Computed values

RbTl2Ni2F7 in I4/mmm was studied in HSE, where its calculated minimum direct band gap equals 4.95 eV and its calculated band gap including spin-orbit coupling equals 4.79 eV.
MnPt3Sb8 in R-3, No. 148 was studied in r²SCAN, where its electric field gradient V_zz at Mn equals 0.94 ×10²¹ V/m², its η_Q(Mn) equals 0.00, its magnitude of e²qQ/h at the Mn site equals 7.48 MHz and its highest zero-field quadrupole resonance frequency of the Mn nuclei equals 2.24 MHz.